Calculations on 1T-VS2 with r2SCAN+rVV10 yield an interband ε2 (0.5 eV) of 33, an interband ε2 (0.75 eV) of 27, an interband ε2 (1 eV) of 30, an interband ε2 (1.25 eV) of 19, an interband ε2 (1.5 eV) of 10 and an interband ε2 (2 eV) of 14. With DFT-r2SCAN, we obtain for Pd5Zn3 [Pbam] an interband ε2 (3 eV) of 9.9 and an interband ε2 (5 eV) of 4.8. Calculations on TaAlB [Cmcm] with DFT-r2SCAN yield an interband ε2 (0.5 eV) of 24, an interband ε2 (0.75 eV) of 20, an interband ε2 (1 eV) of 15, an interband ε2 (1.25 eV) of 11, an interband ε2 (1.5 eV) of 9.6 and an interband ε2 (2 eV) of 11. Calculations on Cu10Al3 [P63/m] with DFT-r2SCAN yield an interband ε2 (0.5 eV) of 68, an interband ε2 (0.75 eV) of 31, an interband ε2 (1 eV) of 28, an interband ε2 (1.25 eV) of 18, an interband ε2 (1.5 eV) of 12 and an interband ε2 (2 eV) of 5.5. Calculations on MoNi6Ga [P4/mmm] with DFT-r2SCAN yield an interband ε2 (3 eV) of 16 and an interband ε2 (5 eV) of 6.8. With DFT-r2SCAN, we obtain for BaSr5Ag6 [Cmmm] an interband ε2 (3 eV) of 6.9 and an interband ε2 (5 eV) of 3.4. With DFT-r2SCAN, we obtain for HfV2 [I4122] an interband ε2 (0.5 eV) of 72, an interband ε2 (0.75 eV) of 56, an interband ε2 (1 eV) of 45, an interband ε2 (1.25 eV) of 38, an interband ε2 (1.5 eV) of 34 and an interband ε2 (2 eV) of 29. Calculations on YNi5B2 [Immm] with DFT-r2SCAN yield an interband ε2 (3 eV) of 12 and an interband ε2 (5 eV) of 5.3. With DFT-r2SCAN, we obtain for Ba2SrMg9 [R-3m] an interband ε2 (3 eV) of 6.3 and an interband ε2 (5 eV) of 1.6. Calculations on CoNiP [F-43m] with DFT-r2SCAN yield an interband ε2 (0.5 eV) of 35, an interband ε2 (1 eV) of 35, an interband ε2 (1.25 eV) of 32, an interband ε2 (1.5 eV) of 25 and an interband ε2 (2 eV) of 16. With r2SCAN+rVV10, we obtain for Sr2CaZnN [P4/mmm] an interband ε2 (3 eV) of 7.6 and an interband ε2 (5 eV) of 3.2. With DFT-r2SCAN, we obtain for Ca3In4Al2 [C2/m] an interband ε2 (0.5 eV) of 33, an interband ε2 (0.75 eV) of 24, an interband ε2 (1 eV) of 27, an interband ε2 (1.25 eV) of 30, an interband ε2 (1.5 eV) of 30 and an interband ε2 (2 eV) of 24. With r2SCAN+rVV10, we obtain for LaMgSb2 [P4/nmm] an interband ε2 (3 eV) of 16 and an interband ε2 (5 eV) of 9.6. With DFT-r2SCAN, we obtain for Sr2Pd3CuZn4 [P-4m2] an interband ε2 (3 eV) of 6.3 and an interband ε2 (5 eV) of 3.2. With DFT-r2SCAN, we obtain for La2NiAs2 [P63/mmc] an interband ε2 (3 eV) of 8.3 and an interband ε2 (5 eV) of 8.2. Calculations on ErCo6Ge6 [P6/mmm] with DFT-r2SCAN yield an interband ε2 (3 eV) of 14 and an interband ε2 (5 eV) of 14. With DFT-r2SCAN, we obtain for SrInGa [Imm2] an interband ε2 (3 eV) of 17 and an interband ε2 (5 eV) of 3.9. With DFT-r2SCAN, we obtain for ordered Hf0.5Ti0.5Mn [P4/mmm] an interband ε2 (0.5 eV) of 36, an interband ε2 (0.75 eV) of 26, an interband ε2 (1 eV) of 20, an interband ε2 (1.25 eV) of 15, an interband ε2 (1.5 eV) of 11 and an interband ε2 (2 eV) of 10. Calculations on MgPdAu6 [Fmmm] with DFT-r2SCAN yield an interband ε2 (3 eV) of 9.7 and an interband ε2 (5 eV) of 4.9. Calculations on HfNiGa4 [Cmcm] with DFT-r2SCAN yield an interband ε2 (3 eV) of 23 and an interband ε2 (5 eV) of 11. With DFT-r2SCAN, we obtain for L21 NdCu2In an interband ε2 (3 eV) of 13 and an interband ε2 (5 eV) of 9.8. Calculations on ordered Mn3Ge0.5Si0.5 [P4/mmm] with DFT-r2SCAN yield an interband ε2 (0.5 eV) of 68, an interband ε2 (0.75 eV) of 58, an interband ε2 (1 eV) of 49, an interband ε2 (1.25 eV) of 38, an interband ε2 (1.5 eV) of 27 and an interband ε2 (2 eV) of 24. Calculations on RuIr5Ga4 [P4/mmm] with DFT-r2SCAN yield an interband ε2 (0.5 eV) of 155, an interband ε2 (0.75 eV) of 73, an interband ε2 (1 eV) of 33, an interband ε2 (1.25 eV) of 22, an interband ε2 (1.5 eV) of 23 and an interband ε2 (2 eV) of 19. With DFT-r2SCAN, we obtain for YCu3Si2 [C2/m] an interband ε2 (3 eV) of 13 and an interband ε2 (5 eV) of 8.8. Calculations on La3RuI3 [P21/m] with r2SCAN+rVV10 yield an interband ε2 (0.5 eV) of 14, an interband ε2 (0.75 eV) of 6.6, an interband ε2 (1 eV) of 9.9, an interband ε2 (1.25 eV) of 6.3, an interband ε2 (1.5 eV) of 4.6 and an interband ε2 (2 eV) of 4.4. With DFT-r2SCAN, we obtain for Hf2CuAs3 [P-4m2] an interband ε2 (0.5 eV) of 24, an interband ε2 (0.75 eV) of 26, an interband ε2 (1 eV) of 29, an interband ε2 (1.25 eV) of 21, an interband ε2 (1.5 eV) of 20 and an interband ε2 (2 eV) of 17. With DFT-r2SCAN, we obtain for Sc2RuGa3 [R-3m] an interband ε2 (3 eV) of 12 and an interband ε2 (5 eV) of 9.4. Calculations on AgAu4Zn5 [P4/mmm] with DFT-r2SCAN yield an interband ε2 (3 eV) of 10 and an interband ε2 (5 eV) of 3.3. With DFT-r2SCAN, we obtain for TaMnRuGa [F-43m] an interband ε2 (0.5 eV) of 48, an interband ε2 (0.75 eV) of 41, an interband ε2 (1 eV) of 25, an interband ε2 (1.25 eV) of 19, an interband ε2 (1.5 eV) of 21 and an interband ε2 (2 eV) of 21. With DFT-r2SCAN, we obtain for Sr3Nb2O7 [I4/mmm] an interband ε2 (0.5 eV) of 0.73, an interband ε2 (0.75 eV) of 4.6, an interband ε2 (1 eV) of 19, an interband ε2 (1.25 eV) of 5.1, an interband ε2 (1.5 eV) of 0.55 and an interband ε2 (2 eV) of 0.39. With DFT-r2SCAN, we obtain for LaYSc6 [P-6m2] an interband ε2 (3 eV) of 8.5 and an interband ε2 (5 eV) of 5.0. With DFT-r2SCAN, we obtain for CsNb6S8 [P-3] an interband ε2 (0.5 eV) of 1.6, an interband ε2 (0.75 eV) of 1.4, an interband ε2 (1 eV) of 1.2, an interband ε2 (1.25 eV) of 8.2, an interband ε2 (1.5 eV) of 17 and an interband ε2 (2 eV) of 10.